SI2O6 (C2/c, no. 15), N_O, Wyckoff position 8f (0.22, 0.49, 0.14), chemical potentials set by the host's decomposition products | r2SCAN+rVV10 with HSE06 band edges | defect formation enthalpy with the Fermi energy at midgap 3.89 eV
amorphous germanium-tellurium-selenium (5 at.% Ge, 64 at.% Te and 31 at.% Se) | r2SCAN+rVV10 (remark: a learned potential made the glass; its conductivities tend to be high) | minimum thermal conductivity κ_min at 300 K from the Cahill model 0.23 W m⁻¹ K⁻¹ | Cahill minimum lattice thermal conductivity κ_min at high temperature 0.23 W m⁻¹ K⁻¹ | longitudinal acoustic (LA) sound velocity vLA 2.12 km s⁻¹ | shear sound velocity 1.13 km s⁻¹